| Formula | Space group | Case | Method | Remark | Result |
|---|---|---|---|---|---|
| BaP4Te2 | Pnma | N on P's site, site 8d at 0.07 0.01 0.46 | r2SCAN+rVV10 with HSE06 band edges | further charges may be stable | no. of unpaired e⁻ (charge +1) 1; no. of unpaired e⁻ (charge 0) 0.00; no. of unpaired e⁻ (charge -2) 0.00 |
| AgZnGaS3 | Cm | Zn vacancy | r2SCAN with HSE06 band edges | further charges may be stable | no. of unpaired e⁻ (charge -1) 1; no. of unpaired e⁻ (charge -2) 0.00 |
| orthorhombic MgTa2O6 (magnesium tantalum oxide) | Pbcn | titanium replacing tantalum | r2SCAN with HSE06 band edges | - | no. of unpaired e⁻ (charge +3) 0.00; no. of unpaired e⁻ (charge +2) 1; no. of unpaired e⁻ (charge +1) 0.00; no. of unpaired e⁻ (charge 0) 1; no. of unpaired e⁻ (charge -1) 0.00; no. of unpaired e⁻ (charge -2) 1 |
| tetragonal BiCuOSe | P4/nmm | nitrogen replacing selenium | r2SCAN with HSE06 band edges | - | no. of unpaired e⁻ (charge 0) 1; no. of unpaired e⁻ (charge -1) 0.00 |